| Formula | Space group | Functional | Remark | Result |
|---|---|---|---|---|
| PtCu2Al2 | C2/m | EAM (force field) | - | unit cell volume (Z = 2) 138.1 Å³; volume per atom 13.81 Å³ |
| h-tungsten trioxide | P6/mmm | PBEsol | - | unit cell volume (12 atoms) 178.0 Å³ |
| lithium hexafluorozirconate | P-31m | PBEsol | - | unit cell volume (Z = 1) 99.09 Å³ |
| antifluorite lithium selenide | - | PW91 | - | unit cell volume (12 atoms) 224.3 Å³ |
| HgCd4S2Te3 | R3m | Stillinger-Weber (force field) | - | unit cell volume (hexagonal axes) 900.4 Å³; number of formula units Z 3 |
| ZrNb3 | Cmmm | PET-OMat-S (machine-learned potential) | - | unit cell volume (Z = 2) 154.8 Å³ |
| Nb2MoSe6 | C2/m | r²SCAN+D3(BJ) | - | unit cell volume 392.7 Å³; number of formula units Z 2 |
| ZrWS4 | P2/m | rVV10 | - | unit cell volume (6 atoms) 122.3 Å³ |
| HfWN2 | Pnma | r2SCAN | - | unit cell volume 174.1 Å³; number of formula units Z 4; volume per atom 10.88 Å³ |
| Ho5AsS5 | C2/m | r2SCAN | - | unit cell volume 507.8 Å³; number of formula units Z 2 |
| Ba2MgF6 | I4/mmm | HSE06 | - | unit cell volume (Z = 2) 271.3 Å³ |
| SrAuSn | P63/mmc | WC | doubtful: it relaxed to a cell whose proportions differ from the given one's by over 8% | unit cell volume 158.3 Å³; number of atoms in the cell 6; volume per atom 26.39 Å³ |